| formula | space group | functional | remark | magnetic moment [μB/formula unit] |
|---|---|---|---|---|
| cubic Co₃PtN | Pm3̄m, no. 221 | r2SCAN | - | 5.54 |
| triclinic Na₂AgCaF₆ | P1, no. 1 | r2SCAN | - | 1.0 |
| tetragonal UAu₃Si | I4mm, no. 107 | PBE | - | 0.00 |
| Ba7CaNb4V4O24 | P1 | HSE06 | - | 0.00 |
| trigonal Ba₃FeNb₂O₉ | P3̄m1, no. 164 | AM05 | other calculations of this phase find no net moment | 1.03 |
| LaMgNTe | P4/nmm | r2SCAN+rVV10 | - | 0.00 |
| tetragonal Hf₃MnPd₂ | P4mm, no. 99 | PBEsol | another spin order may be lower | 3.05 |
| orthorhombic CsYZnS₃ | Cmcm, no. 63 | r2SCAN | - | 0.00 |
| triclinic Mg₃Cd₈BeTe₁₂ | P1, no. 1 | HSEsol | - | 0.00 |
| NaAlV3O8 | Cm | r2SCAN+U | the magnetic order is undecided | 3.00 |
| tetragonal Mg₃Pd₂ | P4/mbm, no. 127 | r2SCAN | - | 0.00 |
| pyrochlore Y2Ge2O7 | Fd-3m | HSE06 | - | 0.00 |